First-principles data

[SevenNet-l3i5 (machine-learned potential)] norsethite BaMgC2O6 [R-3m]: cell volume V (hexagonal axes) = 380.4 Å³, number of atoms in the cell = 30, volume per atom = 12.68 Å³
[r²SCAN] YScS2 [R-3m]: cell volume V (hexagonal axes) = 232.4 Å³, number of formula units Z = 3
[r²SCAN] Nb8C [P-1]: unit cell volume (Z = 8) = 1207 Å³
[RPBE] NiCuIn [P3m1]: unit cell volume = 46.39 Å³, number of atoms in the cell = 3
[r²SCAN+rVV10] Mn3Rh3IrSb [R3m]: unit cell volume (hexagonal axes) = 349.4 Å³, number of atoms in the cell = 24
[r²SCAN+U] Fe2O(SO4)2(OH)·H2O [P1]: cell volume (18 atoms) = 214.9 Å³
[r²SCAN] Rh6AgGe4 [P-6m2]: unit cell volume (Z = 1) = 165.3 Å³, volume per atom = 15.03 Å³
[r²SCAN+D3(BJ)] C18H22As2O4 [P-1]: cell volume V (46 atoms) = 457.6 Å³
[GGA-PBEsol] HfZrGe2O8 [Cmmm]: volume of the unit cell = 265.3 Å³, number of formula units Z = 2
[EAM (force field)] TaMoCo6 [P4/mmm]: unit-cell volume = 98.36 Å³, number of formula units Z = 1, volume per atom = 12.29 Å³
[r²SCAN] W3VCN [Imm2]: unit cell volume (Z = 2) = 141.0 Å³
[r²SCAN] SmPtSi [I41md]: unit cell volume = 255.9 Å³, number of formula units Z = 4
[PBE+D3(BJ)] InVO2Se2 [P-6m2]: cell volume V = 95.60 Å³, number of formula units Z = 1
[r²SCAN] LiTmO2 [P21/c]: unit cell volume = 194.2 Å³, number of formula units Z = 4, volume per atom = 12.14 Å³
[HSE] SrPrInO4 [P212121]: cell volume = 432.3 Å³, number of formula units Z = 4
[GGA-PBE] Ta5Cu3Si4 [Cm]: cell volume = 364.3 Å³, number of formula units Z = 2
[r²SCAN] Y3LuGaB3 [Cm]: volume of the conventional unit cell (16 atoms) = 293.6 Å³
[MACE-MPA-0 (machine-learned potential)] K2HfNbO6 [Fm-3m]: volume of the unit cell = 557.5 Å³, number of atoms in the cell = 40, volume per atom = 13.94 Å³
[r²SCAN] NbRh3Co3Al [Amm2]: cell volume = 205.3 Å³, number of formula units Z = 2
[r²SCAN] cubic double perovskite Sr2AlTaO6: cell volume (Z = 4) = 472.0 Å³, volume per atom = 11.80 Å³
[r²SCAN] beta′-AuZn: cell volume V (Z = 1) = 31.22 Å³
[GGA-PBEsol] PtGe3Se3Te [P4/mmm]: cell volume V = 167.0 Å³, number of atoms in the cell = 8
[SevenNet-0 (machine-learned potential)] Ru2PtAgAl2 [P4mm] (remark: doubtful: it relaxed to a cell whose proportions differ from the given one's by over 8%): volume of the conventional unit cell (Z = 1) = 88.29 Å³
[SevenNet-l3i5 (machine-learned potential)] CaCdPH [P63mc]: conventional cell volume = 153.8 Å³, number of formula units Z = 2, volume per atom = 19.23 Å³